Computed values

r2SCAN+U predicts that ilmenite-type NiTiO₃ has a cell volume V (hexagonal axes) of 303.9 Å³ and a number of formula units Z of 6.

revPBE predicts that cubic SrTiO₃ in No. 221 has a cell volume V (5 atoms) of 62.42 Å³.

MACE-MPA-0 (machine-learned potential) predicts that Ag2Ni3 in R-3m has a cell volume V (hexagonal axes) of 207.3 Å³ and a number of atoms in the cell of 15.

PBE+D3(BJ) gives η-AuSn₄ in No. 68 a cell volume V (Z = 4) of 503.4 Å³ and a volume per atom of 25.17 Å³.

hybrid DFT (HSE06) predicts that Sr3SSe2 in P-3m1 has a cell volume V of 178.0 Å³, a number of atoms in the cell of 6 and a volume per atom of 29.67 Å³.

DFT-PBEsol predicts that InGaAlAs₃ in No. 156 has a cell volume V of 147.7 Å³ and a number of atoms in the cell of 6.

r2SCAN+rVV10 gives Y₃Pt₂ in No. 148 a cell volume V (hexagonal axes, Z = 9) of 1082 Å³ and a volume per atom of 24.05 Å³.

DFT-PBEsol predicts that ZnTe in F-43m has a cell volume V (Z = 4) of 223.3 Å³.

DFT-PBEsol gives SrPbAl2O6 in Fm-3m a cell volume V of 429.8 Å³ and a number of atoms in the cell of 40.

rVV10 predicts that Se in No. 12 has a cell volume V of 112.6 Å³, a number of atoms in the cell of 4 and a volume per atom of 28.14 Å³.

PBEsol+D3(BJ) gives CH₃Br in No. 36 a cell volume V (20 atoms) of 232.5 Å³.

MS0 gives Sr₂SiO₄ in No. 70 a cell volume V of 856.3 Å³, a number of formula units Z of 8 and a volume per atom of 15.29 Å³.

DFT (r2SCAN) predicts that Sc₃Al₂ in No. 136 has a cell volume V (Z = 4) of 424.0 Å³ and a volume per atom of 21.20 Å³.

DFT-PBE predicts that TbLa₂Mn₃Ge₇ in No. 38 has a cell volume V of 520.5 Å³ and a number of formula units Z of 2.

DFT (r2SCAN) predicts that LaNiCu₄ in No. 187 has a cell volume V (6 atoms) of 90.54 Å³ and a volume per atom of 15.09 Å³.

SCAN predicts that double perovskite LiBa₂ReO₆ has a cell volume V (40 atoms) of 533.8 Å³ and a volume per atom of 13.34 Å³.

DFT (r2SCAN) gives Sn2C7Si in Cm a cell volume V (20 atoms) of 206.9 Å³.

DFT-PBEsol gives TiTa₅C₃ in No. 146 a cell volume V (hexagonal axes) of 363.3 Å³, a number of atoms in the cell of 27 and a volume per atom of 13.46 Å³.

DFT (r2SCAN) predicts that Mn₄CoBi₂ in No. 140 has a cell volume V of 532.6 Å³, a number of formula units Z of 4 and a volume per atom of 19.02 Å³.

PET-OMat-S (machine-learned potential) gives Mg₂Zn₅O₇ in No. 44 a cell volume V of 345.6 Å³, a number of atoms in the cell of 28 and a volume per atom of 12.34 Å³.

r2SCAN+D3(BJ)-ATM gives Fr₂Li₃I₅ in No. 12 a cell volume V (20 atoms) of 789.2 Å³.

DFT (r2SCAN) gives Lu in P63/mmc a cell volume V of 58.36 Å³, a number of atoms in the cell of 2 and a volume per atom of 29.18 Å³.

DFT-PBEsol gives AlCoCu2 in P4mm a cell volume V of 45.90 Å³, a number of atoms in the cell of 4 and a volume per atom of 11.48 Å³.

PET-OMat-S (machine-learned potential) gives SrCaZrFeO₆ in No. 216 a cell volume V of 514.4 Å³ and a number of atoms in the cell of 40.

DFT-PBEsol predicts that Hf₃Ti₃MoW₂Cu₃ in No. 44 has a cell volume V of 381.2 Å³, a number of formula units Z of 2 and a volume per atom of 15.88 Å³.

r2SCAN+SOC gives BaMg₂Cu₂ in No. 139 a cell volume V of 235.7 Å³ and a number of atoms in the cell of 10.

r2SCAN+rVV10 gives CrTeI in No. 59 a cell volume V (6 atoms) of 180.5 Å³.

DFT (r2SCAN) predicts that Hf5Te in C2/m has a cell volume V of 265.9 Å³ and a number of atoms in the cell of 12.

DFT (r2SCAN) gives PtAl₃₅N₃₆ in No. 156 a cell volume V (Z = 1) of 756.7 Å³.

hybrid DFT (HSE06) gives KBrCl₂ in No. 166 a cell volume V (hexagonal axes) of 493.2 Å³ and a number of atoms in the cell of 12.

hybrid DFT (HSE06) gives Mn2N in P63/mmc a cell volume V (Z = 2) of 50.91 Å³.

DFT (r2SCAN) predicts that Ca₂Ag₂Zn in No. 12 has a cell volume V of 236.8 Å³ and a number of formula units Z of 2.